When Co2Pt (space group Cmcm) (-3.6% uniaxial strain along [100]) is calculated with PBEsol (remark: doubtful), the magnetocrystalline anisotropy per atom (positive favours an easy axis over an easy plane) is 0.483 meV per atom and the K_MCA (> 0 for an easy axis) is 6.475 MJ/m³.
When tetragonal PtCo₂Fe₄Mn (space group I4/mmm, No. 139) is calculated with rVV10 (remark: doubtful), the magnetocrystalline anisotropy per atom (positive favours an easy axis over an easy plane) is 0.259 meV per atom and the K_MCA (> 0 for an easy axis) is 3.297 MJ/m³.